We ran HSE on H4SnNBr3 (R3) and found that its volume of the unit cell (hexagonal axes, 27 atoms) is 631.7 Å³.

When Th3Bi (P4/nmm) is calculated with r²SCAN, the volume of the unit cell (Z = 2) is 266.5 Å³.

When Zr4AuCu (I422) is calculated with GGA-PBEsol, the volume of the unit cell (Z = 2) is 233.7 Å³ and the volume per atom is 19.48 Å³.

When LiCu3O2 (R-3m) is calculated with LDA, the volume of the unit cell (hexagonal axes, 18 atoms) is 213.3 Å³.

When AgRhS2 (P63/mmc) is calculated with r²SCAN, the volume of the unit cell (Z = 2) is 154.6 Å³.

We ran AM05 on Sc2NiAs (Amm2) and found that its volume of the unit cell (8 atoms) is 137.9 Å³.

We ran r²SCAN+rVV10 on Zn2Al2PN5 (P21) and found that its volume of the unit cell (20 atoms) is 207.2 Å³ and its volume per atom is 10.36 Å³.

When 2H-TaS2 (P63/mmc) is calculated with r²SCAN+rVV10, the volume of the unit cell (6 atoms) is 116.6 Å³ and the volume per atom is 19.43 Å³.